crystal & space group & theory & result \\
\hline
SrGe$_2$O$_5$ & #64 & r²SCAN & conventional cell volume 731.5 Å³; number of formula units Z 8 \\
V$_4$CN$_3$ & #47 & MACE-MPA-0 (machine-learned potential) & unit cell volume 69.51 Å³; number of atoms in the cell 8 \\
anatase HfO$_2$ & - & PBE & unit cell volume (12 atoms) 171.9 Å³ \\
orthorhombic BeSiN2 & Pna21 & vdW-DF-cx & volume of the unit cell (16 atoms) 134.7 Å³; volume per atom 8.420 Å³ \\
Rb$_4$Ce$_3$NpS$_8$ & #166 & r2SCAN+rVV10 & volume of the conventional unit cell (hexagonal axes, 48 atoms) 1410 Å³ \\
CoTeO$_4$ & #14 & PBE+U & volume of the unit cell (12 atoms) 139.1 Å³ \\
TaMo$_2$S$_3$Se$_3$ & #8 & r2SCAN+rVV10 & cell volume (Z = 2) 366.4 Å³ \\
TaNbO$_5$ & #11 & MACE-MPA-0 (machine-learned potential) & volume of the unit cell (Z = 2) 202.4 Å³; volume per atom 14.46 Å³ \\
CuCo$_4$Pd$_2$Te$_{12}$ & #162 & r2SCAN+rVV10 & unit cell volume 423.5 Å³; number of formula units Z 1 \\
TaNiGe$_2$ & #139 & PBE & conventional cell volume (Z = 2) 121.1 Å³ \\
AgNi$_2$CoO$_6$ & #12 & r2SCAN+U+rVV10 & volume of the unit cell 221.6 Å³; number of formula units Z 2; volume per atom 11.08 Å³ \\
TaAs & #109 & PET-OMAD-S (machine-learned potential) & unit-cell volume (Z = 4) 136.6 Å³ \\
Ba$_2$Al$_2$O$_5$ & #12 & r2SCAN+D3(BJ)-ATM & cell volume V (18 atoms) 252.0 Å³; volume per atom 14.00 Å³ \\
Cu12As4S13 & I-43m & r²SCAN & volume of the conventional unit cell 1045 Å³; number of atoms in the cell 58 \\
hexagonal Laves phase ScRu$_2$ & - & PBE & unit cell volume (Z = 4) 196.7 Å³; volume per atom 16.39 Å³ \\
KPdP & #14 & r2SCAN+rVV10 & volume of the conventional unit cell (Z = 4) 283.9 Å³ \\
ZrGe$_3$O$_8$ & #6 & PBEsol & unit-cell volume (12 atoms) 161.5 Å³; volume per atom 13.46 Å³ \\
SnP & #36 & SevenNet-0+D3(BJ) (machine-learned potential) & unit cell volume 1248 Å³; number of atoms in the cell 48; volume per atom 26.00 Å³ \\
Ba$_2$SO$_5$ & #5 & HSE06 & cell volume (16 atoms) 293.4 Å³ \\
Hf4Al4C5 & P-6m2 & r²SCAN & cell volume V (Z = 1) 171.7 Å³ \\
Cs$_3$AgTe$_2$ & #167 & r2SCAN+rVV10 & conventional cell volume (hexagonal axes, 36 atoms) 1860 Å³ \\
SrMgCdP$_2$ & #11 & r²SCAN & volume of the conventional unit cell 235.0 Å³; number of formula units Z 2 \\
TaN & P-62m & MACE-MPA-0 (machine-learned potential) & conventional cell volume 66.97 Å³; number of atoms in the cell 6; volume per atom 11.16 Å³ \\
NiAs-type MoN & P63/mmc & PBE & volume of the conventional unit cell (4 atoms) 40.15 Å³; volume per atom 10.04 Å³ \\
VMo$_2$S$_6$ & #63 & r2SCAN+rVV10 & volume of the unit cell (36 atoms) 635.4 Å³ \\
TaNb$_2$W$_3$ & #38 & MS-PBEl & volume of the conventional unit cell (Z = 2) 199.4 Å³ \\
scheelite ZrGeO$_4$ & - & MACE-MPA-0 (machine-learned potential) & cell volume (Z = 4) 260.9 Å³; volume per atom 10.87 Å³ \\
Mg4IrPd3 & P4/mmm & r²SCAN & volume of the conventional unit cell (Z = 1) 122.7 Å³ \\
TaCo$_2$Al$_5$ & #139 & r²SCAN & unit cell volume (Z = 2) 215.8 Å³ \\
YScAl$_2$O$_6$ & #44 & PBEsol & unit cell volume (20 atoms) 196.6 Å³ \\
Al$_6$NP$_2$As$_3$ & #8 & LDA & conventional cell volume 456.6 Å³; number of atoms in the cell 24 \\
BaMnPdAs$_2$ & #129 & r²SCAN & volume of the conventional unit cell (Z = 2) 231.1 Å³; volume per atom 23.11 Å³ \\